First-principles data

According to r2SCAN, Ga6Al in P4/mmm has an ε$_{1}$ at 633 nm of -59 and an imaginary relative permittivity (2nk) at 633 nm of 32. At the r2SCAN level, UAl3 in Pm-3m shows an ε$_{1}$ at 633 nm of -1.1 and an imaginary relative permittivity (2nk) at 633 nm of 19. According to r2SCAN, cubic Sc$_{4}$PdAg intermetallic in F$\bar{4}$3m has an ε$_{1}$ at 633 nm of -0.41 and an imaginary relative permittivity (2nk) at 633 nm of 23. At the r2SCAN level, tetragonal ordered Ba$_{0.8}$Ca$_{0.2}$Zn in P4/mmm shows an ε$_{1}$ at 633 nm of -4.7 and an imaginary relative permittivity (2nk) at 633 nm of 11. According to r2SCAN, La7Co2In2 in Cmmm has an ε$_{1}$ at 633 nm of -0.84 and an imaginary relative permittivity (2nk) at 633 nm of 20. At the r2SCAN level, orthorhombic MgPd$_{2}$ intermetallic in Pnma shows an ε$_{1}$ at 633 nm of -9.2 and an imaginary relative permittivity (2nk) at 633 nm of 18. According to r2SCAN, Sc3Pd4Cd in R-3m has an ε$_{1}$ at 633 nm of -3.6 and an imaginary relative permittivity (2nk) at 633 nm of 6.0. At the r2SCAN level, tetragonal lanthanum iron aluminum boride LaFe$_{2}$Al$_{2}$B in P4/mmm shows an ε$_{1}$ at 633 nm of 2.9 and an imaginary relative permittivity (2nk) at 633 nm of 14. At the r2SCAN level, tetragonal Y$_{4}$Ir$_{3}$Pd intermetallic in P4/mmm shows an ε$_{1}$ at 633 nm of -6.8 and an imaginary relative permittivity (2nk) at 633 nm of 10. According to r2SCAN, orthorhombic yttrium cobalt nickel boride Y$_{2}$Co$_{2}$NiB$_{6}$ in Cmmm has an ε$_{1}$ at 633 nm of -3.5 and an imaginary relative permittivity (2nk) at 633 nm of 21. At the r2SCAN level, hexagonal SmMgPd intermetallic in P$\bar{6}$2m shows an ε$_{1}$ at 633 nm of -8.5 and an imaginary relative permittivity (2nk) at 633 nm of 17. At the r2SCAN+rVV10 level, Y4NiTeSe2 in P2/m shows an ε$_{1}$ at 633 nm of 3.3 and an imaginary relative permittivity (2nk) at 633 nm of 7.5. According to r2SCAN, TaVW6 in P4/mmm has an ε$_{1}$ at 633 nm of -1.7 and an imaginary relative permittivity (2nk) at 633 nm of 24. According to r2SCAN, monoclinic nickel platinum boride Ni$_{3}$Pt$_{4}$B$_{2}$ in C2/m has an ε$_{1}$ at 633 nm of -8.4 and an imaginary relative permittivity (2nk) at 633 nm of 18. According to r2SCAN+rVV10, trigonal calcium titanium sulfide CaTi$_{8}$S$_{16}$ in P$\bar{3}$m1 has an ε$_{1}$ at 633 nm of 7.5 and an imaginary relative permittivity (2nk) at 633 nm of 11. According to r2SCAN, cubic calcium chromium hydride Ca$_{2}$CrH$_{6}$ in Fm$\bar{3}$m has an ε$_{1}$ at 633 nm of 4.7 and an imaginary relative permittivity (2nk) at 633 nm of 0.54.